Computed values

Formula  Space group  Functional  Mean atomic volume [Å^3/atom]
orthorhombic intermetallic Au₂Ag₆Bi  Immm, orthorhombic  BEEF-vdW  20.1
orthorhombic intermetallic TiNi₆Al₅  Immm, orthorhombic  r2SCAN  12.0
monoclinic YSc₄BN₆  P2/m, monoclinic  PET-MAD-S 1.6 (machine-learned potential)  11.3
orthorhombic Mn₄O₃F₅  Imm2, orthorhombic  r²SCAN+U  11.5